Calculated properties

Li4Fe3CrO8 in C2/m by r²SCAN+U => V/N 9.0 Å³/atom
Lu₅Mg₂Ir in I4/mcm by a learned potential, which relaxed it where DFT didn't => relaxed volume (MLIP only) 25.68 Å³/atom, MLIP formation energy of the MLIP-relaxed structure -0.230 eV per atom, energy relative to competing phases after MLIP-only relaxation 109 meV atom⁻¹
Heusler ScNi2Sn in Fm-3m by DFT-PBEsol => bulk modulus B0 144 GPa
AgRhTe₄ in P2₁/c by DFT (r2SCAN) => ρ 7.81 g cm⁻³, signed distance to the hull of all other phases (positive above) 2 meV atom⁻¹, E_coh per atom 3.16 eV per atom, DOS at the Fermi level 0.33 per eV per atom
CsCaCo₄As₄ in P4/mmm by DFT (r2SCAN) => ρ 6.03 g cm⁻³, signed distance to the hull of all other phases (positive above) 14 meV atom⁻¹, E_coh per atom 3.79 eV per atom, DOS at the Fermi level 0.44 per eV per atom
MnSiF₆ in P3̄1c by PBEsol, on the structure from r²SCAN+U => optical dielectric constant ε∞ (PBEsol) 2.25
ScMgGe in P63/mmc by DFT-PBEsol => softest optical mode frequency at q = 0 (negative if unstable) 101.3 cm^-1
NbSe4 in C2/c by DFT (r2SCAN) => V/N 26.1 Å³/atom
Cs₂BrI in P4/mmm by hybrid DFT (HSE06) => calculated direct gap Eg,dir 5.095 eV
Ca3NSb in Pm-3m, +1.2% uniaxial strain along [001] by DFT-PBEsol => bulk modulus B0 61 GPa
Ar₃Hg in P6₃/mmc by r²SCAN+rVV10 => V/N 48.8 Å³/atom
BaMg5 in P6/mmm by DFT (r2SCAN) => ρ 2.45 g cm⁻³, signed distance to the hull of all other phases (positive above) 8 meV atom⁻¹, E_coh per atom 1.84 eV per atom, DOS at the Fermi level 0.56 per eV per atom
Li₄Mg₂ON₂ in R3m by hybrid DFT (HSE06) => calculated Eg 2.49 eV
LiNbB₄ in Pmmm by DFT (r2SCAN) => calculated Eg 0.00 eV
scheelite-type AgReO₄ by evGW0 => calculated Eg 4.45 eV
SrBi₃ in Pm3̄m by DFT (r2SCAN) => planar-surface αs 23 %, −ε1/ε2 at 532 nm 1.08, reflectivity at 532 nm 73 %, daylight transmittance at a film thickness of 10 nm 24 %, reflectivity difference ΔR between polarisations at λ = 532 nm 0 points